Calculated properties

| formula | symmetry | method | result |
|---|---|---|---|
| Mn1 S6 Sr2 Ti1 | Fm-3m | DFT (LDA) | cell volume 773.4 Å³; number of atoms in the cell 40 |
| C2 N1 Ta1 Zr2 | P-3m1 | SevenNet-l3i5 (machine-learned potential) | cell volume (Z = 1) 73.12 Å³; volume per atom 12.19 Å³ |
| Li2HgSiS3Te | Cm | mBEEF | cell volume 366.0 Å³; number of formula units Z 2 |
| As1 S5 W1 | C2/c | DFT (r2SCAN) | cell volume (Z = 4) 633.0 Å³; volume per atom 22.61 Å³ |
| Cd1 Te2 Zn1 | I-42d | DFT (PBE) | cell volume 530.4 Å³; number of formula units Z 4 |
| L12 Ni3Sn | Pm-3m | PET-OMat-S (machine-learned potential) | cell volume (Z = 1) 51.61 Å³; volume per atom 12.90 Å³ |
| stage-1 rubidium graphite | - | vdW-DF2 | cell volume 1019 Å³; number of atoms in the cell 72; volume per atom 14.15 Å³ |
| Sc4Bi2SbAs | P2/m | r²SCAN+rVV10 | cell volume (8 atoms) 197.3 Å³ |
| Ba2 Cl1 O3 Y1 | P4/nmm | DFT (r2SCAN) | cell volume 287.1 Å³; number of formula units Z 2; volume per atom 20.51 Å³ |
| In1 Ni5 | P6/mmm | DFT (r2SCAN) | cell volume 75.84 Å³; number of atoms in the cell 6; volume per atom 12.64 Å³ |
| Cd2 Cu1 Pt3 | P-3m1 | DFT (r2SCAN) | cell volume (6 atoms) 95.49 Å³ |
| Ge4 Si5 Sn1 | R3m | DFT (LDA) | cell volume (hexagonal axes) 664.5 Å³; number of formula units Z 3 |
| B1 Be2 Cu1 S4 | I-42m | hybrid DFT (HSE06) | cell volume (Z = 2) 227.5 Å³ |
| Cd1 Cu1 Ge1 O4 | P4_122 | hybrid DFT (HSE06) | cell volume 321.2 Å³; number of formula units Z 4; volume per atom 11.47 Å³ |
| As1 Ga4 N2 Sb1 | Pmm2 | DFT (r2SCAN) | cell volume (8 atoms) 146.9 Å³ |
| Cu2 Pd3 | R-3m | DFT (PBEsol) | cell volume (hexagonal axes, 15 atoms) 201.1 Å³ |